DFT results

* BaHgS2 (space group Pmc21, No. 26): at 0 K, r2SCAN largest clamped Pockels coefficient r 5.50 pm/V, largest clamped n³r over the permittivity along the field 5.12 pm/V, clamped n³r in the best direction 80.2 pm/V
* Ga2TeS2 (space group I41md, No. 109): at 0 K, r2SCAN largest clamped Pockels coefficient r 1.44 pm/V, largest clamped n³r over the permittivity along the field 2.61 pm/V, clamped n³r in the best direction 18.9 pm/V